Computed values

trigonal Sc₃MgZn₈ (P3m1); r²SCAN; shortest Zn–Zn distance: 2.53 Å; minimum scandium–zinc bond distance d_min: 2.98 Å; minimum magnesium–zinc bond distance d_min: 3.04 Å
tetragonal VPt₉Al₂ (P4/mmm); r²SCAN; minimum platinum–aluminum bond distance d_min: 2.73 Å; shortest Pt–Pt distance: 2.74 Å; minimum vanadium–platinum bond distance d_min: 2.74 Å